AlYLa₂O (P4/mmm)
functional: r²SCAN
resistivity–mean free path product along the worst axis: 16.4 ×10⁻¹⁶ Ω m²

Al₉Cu₂Ba₃ (Immm)
functional: r²SCAN
resistivity–mean free path product along the worst axis: 46.3 ×10⁻¹⁶ Ω m²

Sn₂Co₂YLaC (Cm)
functional: r²SCAN
resistivity–mean free path product along the worst axis: 25.7 ×10⁻¹⁶ Ω m²

Ga₃Pt₁₂Sb (P4/mmm)
functional: r²SCAN
resistivity–mean free path product along the worst axis: 62.8 ×10⁻¹⁶ Ω m²

InCd₃Ca₄ (I4/mmm)
functional: r²SCAN
resistivity–mean free path product along the worst axis: 13.8 ×10⁻¹⁶ Ω m²

Zr₂HfMg (P4/mmm)
functional: r²SCAN
resistivity–mean free path product along the worst axis: 18.8 ×10⁻¹⁶ Ω m²

Ti₂SbP (P6₃/mmc)
functional: r²SCAN
resistivity–mean free path product along the worst axis: 36.2 ×10⁻¹⁶ Ω m²

VNbCAs (P6₃mc)
functional: r²SCAN
resistivity–mean free path product along the worst axis: 14.1 ×10⁻¹⁶ Ω m²

LaAg3Al (I4mm)
functional: r²SCAN
resistivity–mean free path product along the worst axis: 14.3 ×10⁻¹⁶ Ω m²

Ta2V4C3As3 (C2/c)
functional: r²SCAN
resistivity–mean free path product along the worst axis: 28.1 ×10⁻¹⁶ Ω m²

Pd₇Y₃Ge₂ (I4/mmm)
functional: r²SCAN
resistivity–mean free path product along the worst axis: 30.1 ×10⁻¹⁶ Ω m²

Cu₃PdLa₂ (Fmmm)
functional: r²SCAN
resistivity–mean free path product along the worst axis: 16.7 ×10⁻¹⁶ Ω m²

InPt₂Ba₅ (I4/mcm)
functional: r²SCAN
resistivity–mean free path product along the worst axis: 63.4 ×10⁻¹⁶ Ω m²
degree of spin polarization of the current: 4 %

Ir₃TiMg₂ (Cmmm)
functional: r²SCAN
resistivity–mean free path product along the worst axis: 14.2 ×10⁻¹⁶ Ω m²

ZnMg₄Ba₅ (P4/mmm)
functional: r²SCAN
resistivity–mean free path product along the worst axis: 24.2 ×10⁻¹⁶ Ω m²

CoLa₂GeN (P2₁/m)
functional: r²SCAN
resistivity–mean free path product along the worst axis: 70.7 ×10⁻¹⁶ Ω m²
degree of spin polarization of the current: 2 %